DFT (r2SCAN) run on TiCuHg2 in F-43m finished: mean atomic volume = 17 A^3/atom
DFT (r2SCAN) run on CaTa2H6 in I4/mmm finished: crystal density = 8.55 g/cm3, E_coh per atom = 3.87 eV/atom, electronic density of states at the Fermi level N(E_F) = 0.175 per eV per atom
PET-OMat-S+D3(BJ) (machine-learned potential) run on AsGaSe2Te in Cm, free-standing 2D crystal, 1 layer thick finished: cleavage energy E_cl = 0.4 J m⁻²
DFT (LDA) run on Ge3SSeTe in P3m1 (remark: doubtful: the gap is so narrow that the bands may be inverted) finished: hole effective mass m_h* harmonically averaged over directions = 0.137 m₀
DFT (r2SCAN) run on W2Mn3B5 in Amm2 (remark: the magnetic order is undecided) finished: net magnetic moment μ = 0.0 Bohr magnetons per atom
DFT (r2SCAN) run on Cs2RhAsH6 in P-3m1 finished: net magnetic moment μ = 0.0 Bohr magnetons per atom
DFT (r2SCAN) run on titanium monophosphide in P6_3/mmc finished: ΔH_f = -1.3 eV/atom [measured: TiP (hexagonal, P63/mmc): formation enthalpy = -283 kJ/mol (298 K)]
DFT-PBEsol run on zinc(II) sulfide in P6_3/mmc finished: ΔH_f = -0.5 eV/atom [measured: ZnS (sphalerite, F-43m): formation enthalpy = -1.068 eV/atom (298 K)]
WC run on Heusler TaRu2Ga finished: mean density of states in a window of roughly ±0.2 eV centred on E_F = 0.055 states/eV per atom
DFT-PBEsol run on orthorhombic calcium dichloride in Pnnm finished: electron effective mass = 0.89 m₀
DFT-PBEsol run on rubidium fluosilicate in Fm-3m finished: ΔH_f = -3.2 eV/atom [measured: formation enthalpy = -2838 kJ/mol, or -3.268 eV/atom (single crystal, 298 K)]
DFT (r2SCAN) run on Cs2KPbF6 in Fm-3m finished: bulk elastic modulus = 33 GPa